Calculated properties

formula & space group & system & method & largest displacement magnitude among host-lattice atoms [Å] \\
\hline
Zn$_{3}$Au$_{2}$PdZr$_{3}$ & P-62m & neutral interstitial H atom, 27 atoms per supercell & DFT-PBEsol & 0.205 \\